First-principles data

YRu$_{2}$Ge$_{2}$(101) surface (I4/mmm), half a layer of Y termination above Ru | r²SCAN | shift of the outer Y atoms toward the vacuum, relative to the slab midplane -0.45 Å
Ca$_{2}$CuF$_{8}$(010) surface (C2/m), 2 F termination above Ca$_{2}$CuF$_{4}$, from the bulk band edges | r²SCAN | surface ionization energy 8.93 eV